formula  space group  method  result  experiment
tetragonal Hf-Ni-Al compound Hf4Ni15Al  P4/mmm, no. 123  r2SCAN  hull distance 14 meV atom⁻¹; cohesive energy of the solid 5.41 eV per atom; density of states at the Fermi energy 0.23 per eV per atom; Sommerfeld constant without mass enhancement 10.6 mJ/(mol K²); density 10.99 g/cm^3; formation energy with SOC -0.477 eV per atom  -
Y5Rh4Si10  P4/mbm  r2SCAN  hull distance 50 meV atom⁻¹; cohesive energy of the solid 5.60 eV per atom; density of states at the Fermi energy 0.38 per eV per atom; Sommerfeld constant without mass enhancement 16.9 mJ/(mol K²); density 5.60 g/cm^3  -
LaCo3Cu2  P6/mmm  r2SCAN  hull distance 58 meV atom⁻¹; cohesive energy of the solid 4.36 eV per atom; density of states at the Fermi energy 0.35 per eV per atom; Sommerfeld constant without mass enhancement 4.92 mJ/(mol K²); density 8.21 g/cm^3  -
monoclinic bismuth tantalum sulfide BiTaS4  C2/m, no. 12  r2SCAN+rVV10  hull distance 67 meV atom⁻¹; cohesive energy of the solid 4.61 eV per atom; density of states at the Fermi energy 0.06 per eV per atom; Sommerfeld constant without mass enhancement 0.90 mJ/(mol K²); density 6.09 g/cm^3; formation energy with SOC -0.689 eV per atom  -
monoclinic uranium platinum silicide UPt2Si2  C2/m, no. 12  r2SCAN  hull distance 98 meV atom⁻¹; cohesive energy of the solid 6.11 eV per atom; density of states at the Fermi energy 0.49 per eV per atom; Sommerfeld constant without mass enhancement 5.80 mJ/(mol K²); density 13.04 g/cm^3; formation energy with SOC -0.861 eV per atom  UPt2Si2 (CaBe2Ge2 type, P4/nmm): Sommerfeld coefficient = 35 mJ/(mol K²) (low-temperature C/T, lowest T or extrapolated to 0 K)
orthorhombic Ta-V-Rh compound Ta3V3Rh2  Pmm2, no. 25  r2SCAN  hull distance 66 meV atom⁻¹; cohesive energy of the solid 6.40 eV per atom; density of states at the Fermi energy 0.52 per eV per atom; Sommerfeld constant without mass enhancement 9.84 mJ/(mol K²); density 12.24 g/cm^3; formation energy with SOC -0.304 eV per atom  -
orthorhombic Ca-Bi compound CaBi3  Cmcm, no. 63  r2SCAN+rVV10  hull distance 50 meV atom⁻¹; cohesive energy of the solid 2.89 eV per atom; density of states at the Fermi energy 0.56 per eV per atom; Sommerfeld constant without mass enhancement 5.24 mJ/(mol K²); density 8.82 g/cm^3; formation energy with SOC -0.427 eV per atom  -
tetragonal Mg-Fe-Rh compound MgFeRh  P4/nmm, no. 129  r2SCAN  hull distance 39 meV atom⁻¹; cohesive energy of the solid 4.22 eV per atom; density of states at the Fermi energy 0.32 per eV per atom; Sommerfeld constant without mass enhancement 2.28 mJ/(mol K²); density 6.75 g/cm^3  -